When Hf5ScRu4Ga2 (I4/mmm) is calculated with PBEsol, the unit cell volume (Z = 2) is 405.1 Å³ and the volume per atom is 16.88 Å³.
We ran r2SCAN on Zr2NiPtGe2 (P-4m2) and found that its cell volume is 327.7 Å³ and its number of formula units Z is 3.
When K3VTe4 (I-43m) is calculated with HSE06, the volume of the conventional unit cell (16 atoms) is 618.8 Å³ and the volume per atom is 38.68 Å³.
When SrAgBr2Cl (P21/m) is calculated with r2SCAN+rVV10, the conventional cell volume is 284.5 Å³ and the number of formula units Z is 2.
We ran HSE06 on AuAgIn4 (P4/mmm) and found that its volume of the unit cell (6 atoms) is 144.4 Å³ and its volume per atom is 24.07 Å³.
When CaPbGe2O6 (Fm-3m) is calculated with MACE-MPA-0 (machine-learned potential), the cell volume is 460.8 Å³ and the number of formula units Z is 4.
When Pb3SnSeTe2S (Fmm2) is calculated with r2SCAN, the unit cell volume is 2001 Å³ and the number of formula units Z is 8.
When AuZr2 (I4/mmm) is calculated with PET-OMat-S (machine-learned potential), the unit cell volume (6 atoms) is 127.6 Å³ and the volume per atom is 21.27 Å³.
When Ba3C (Cmme) is calculated with r2SCAN, the unit-cell volume is 665.6 Å³ and the number of atoms in the cell is 16.
When Sc2SnN (P63/mmc) is calculated with SevenNet-0 (machine-learned potential), the unit-cell volume is 137.8 Å³ and the number of formula units Z is 2.
When Ta3Nb4 (I4/mmm) is calculated with PET-OMat-S (machine-learned potential), the unit cell volume is 255.8 Å³ and the number of formula units Z is 2.
When MoPF (P-6m2) is calculated with PBE+D3(BJ), the unit cell volume is 87.24 Å³ and the number of atoms in the cell is 6.